Computed values

Cu2MnGe in P4/mmm, No. 123
functional: r2SCAN
interband ε2 (3 eV): 15
interband ε2 (5 eV): 9.4

Sr2PdO3 in Immm
functional: r2SCAN
energy above hull: 0.0 meV/atom
cohesive energy: 4.98 eV/atom
density: 6.05 g/cm³
experiment: density 6.06 g/cm³ (X-ray density, X-ray powder diffraction)

Ta14NbAl in Cmmm, No. 65
functional: r2SCAN
mean Bader basin volume (Ta): 18.1 Å³
mean Bader basin volume (Nb): 17.0 Å³
mean Bader basin volume (Al): 15.0 Å³

Na4C4P3N in Amm2, No. 38
functional: PBEsol
volume: 20.1 Å³ per atom

LaYV2O8 in I-4m2
functional: r2SCAN
distance to the next valence band: 0.00 eV

BaAg2MgF6 in P21/c, No. 14
functional: r2SCAN
remark: has imaginary modes
most imaginary phonon frequency: -50 cm-1
highest phonon frequency: 525 cm-1
highest longitudinal phonon frequency at gamma: 525 cm-1

CuGa3As2Te2 in P-4m2, No. 115, O_{As} defect, at the chemical potential limit most favorable to the defect
functional: r2SCAN+rVV10 with HSE06 band edges
formation energy with Fermi level at valence band top (charge +1): 2.19 eV
formation energy with Fermi level at valence band top (charge -1): 2.71 eV

LaInSe2 in Pmn21, No. 31
functional: r2SCAN
lowest optical phonon at the zone centre (negative if imaginary): 39.21 cm⁻¹

BaPt3Si in P4mm, No. 99
functional: PBEsol
volume: 19.2 Å³ per atom

TaNiZn in Pmma
functional: r2SCAN
plasma frequency: 4.25 eV
rms Fermi velocity: 4.76 ×10⁵ m/s
resistivity times mean free path: 13.7 ×10⁻¹⁶ Ω m²
lowest plasma frequency: 2.19 eV
highest plasma frequency: 6.06 eV
resistivity times mean free path along best axis: 7.08 ×10⁻¹⁶ Ω m²

thorium titanate in C2/c, No. 15, calculated at 600 K
functional: r2SCAN
lattice thermal conductivity within one 100 nm grain (a): 1.8 W/(m K)
lattice thermal conductivity within one 100 nm grain (b): 2.2 W/(m K)
lattice thermal conductivity within one 100 nm grain (c): 2.8 W/(m K)

tetragonal AlInAs2 (100) [zincblende (110)]/tetragonal CuInSe2 (110)
functional: r2SCAN+rVV10
remark: not checked against measurements
valence offset (film less substrate): -0.18 eV
conduction offset (film less substrate): 0.94 eV

69.3HfO2–30.7Lu2O3 glass (mol%)
functional: r2SCAN+rVV10
remark: a learned potential made the glass
harmonic heat capacity (100 K): 0.118 J/(g K)
harmonic heat capacity (150 K): 0.171 J/(g K)
harmonic heat capacity (200 K): 0.211 J/(g K)
harmonic heat capacity (250 K): 0.241 J/(g K)
harmonic heat capacity (300 K): 0.262 J/(g K)
harmonic heat capacity (400 K): 0.289 J/(g K)

WPt6Cu in P4/mmm
functional: r2SCAN
mean Bader charge (W): 1.47 e
mean Bader charge (Pt): -0.32 e
mean Bader charge (Cu): 0.43 e

Sc2Ni4Zn5 in Fmmm, No. 69
functional: r2SCAN
resistivity times mean free path along worst axis: 21.1 ×10⁻¹⁶ Ω m²

Ag4SbTe2 in C2, No. 5
functional: r2SCAN+rVV10
electrons per atom (filled shells, Ag 4d): 9.8
band centre from the Fermi level (filled shells, Ag 4d): -4.64 eV
electrons per atom (filled shells, Sb 5s): 1.8
band centre from the Fermi level (filled shells, Sb 5s): -9.28 eV
electrons per atom (filled shells, Sb 5p): 3.6
band centre from the Fermi level (filled shells, Sb 5p): -3.01 eV